{"compound": "Br4 Cu2 Mg1", "space_group": "P-42m", "method": "r²SCAN+rVV10", "volume of the unit cell (Z = 1) [Å³]": 177.4}
{"compound": "Al1 B1 Ga4 P6", "space_group": "P3m1", "method": "GFN1-xTB (tight binding)", "volume of the unit cell (Z = 1) [Å³]": 247.1}
{"compound": "Ga1 Lu4 S8", "space_group": "F-43m", "method": "PBE", "volume of the unit cell (52 atoms) [Å³]": 1274}
{"compound": "C1 Cr2 La1 Si2", "space_group": "P4/mmm", "method": "PBEsol", "volume of the unit cell (Z = 1) [Å³]": 84.78, "volume per atom [Å³]": 14.13}
{"compound": "Cl1 I1 O1", "space_group": "R-3", "method": "PET-MAD-S 1.6 (machine-learned potential)", "volume of the unit cell (hexagonal axes, 54 atoms) [Å³]": 1435}
{"compound": "Ba2SrCaTe4", "space_group": "Cmmm", "method": "PBEsol", "volume of the unit cell [Å³]": 611.7, "number of atoms in the cell": 16, "volume per atom [Å³]": 38.23}
{"compound": "Co1 Ge6 Ni1 Ru1", "space_group": "P3m1", "method": "PBE", "volume of the unit cell (Z = 1) [Å³]": 145.5}
{"compound": "Mo1 Nb1 W2", "space_group": "Pm", "method": "PBEsol", "volume of the unit cell [Å³]": 63.93, "number of atoms in the cell": 4}